Simulation summary

At the HSEsol level, cubic Zn$_{7}$Be$_{24}$GeTe$_{32}$ in P$\bar{4}$3m shows a net moment of 0.00 μB/formula unit.

At the r²SCAN level, tetragonal Ti$_{2}$Nb$_{3}$Mo$_{4}$ in I4/mmm shows a M$_{tot}$ per f.u. of 0.00 μ_B.

According to r2SCAN+rVV10, hexagonal HgGe$_{10}$ in P6/mmm has a net moment of 0.00 μB/formula unit.

According to r²SCAN, scheelite-type SrZnF$_{4}$ has a total spin moment of 0.00 μB per formula unit.